DFT results

Q: What does derived from AFQMC on cohesion (with the RPA's size correction) give for zinc-blende ZnSe [F-43m]?
A: The correlation contribution to the cohesive energy is 1.14 eV per atom.